Compound & Theory & Remark & Index of refraction (n) for 633 nm light \\
\hline
amorphous Sn45In29Zn18Ga8 oxide & r²SCAN with HSE06's shift & a learned potential made the glass & 2.093 \\
In₂₀.₇Zn₁₂.₄Si₅.₄Al₂.₉O₅₈.₆ glass & r²SCAN with HSE06's shift & a learned potential made the glass & 1.967 \\
SiC:H glass (22 at.% Si, 46 at.% C and 32 at.% H, 2.333 g/cc) & r²SCAN with HSE06's shift & a learned potential made the glass; this method failed a lab check: refractive index & 2.357 \\
In₃₅.₇Zn₅.₃O₅₈.₉ glass & r²SCAN with HSE06's shift & a learned potential made the glass & 2.172 \\